Calculated properties

Task: estimate the DFT (r2SCAN) result for ZrO2 covered by Sn3V (remark: a learned potential made the glass).
Answer: work function of the parted electrode 4.146 eV and unrelaxed work of separation 0.762 J/m²

Q: What does r2SCAN+rVV10 give for chalcopyrite MgSnSb2?
A: The magnetic moment is 0.00 μB per atom.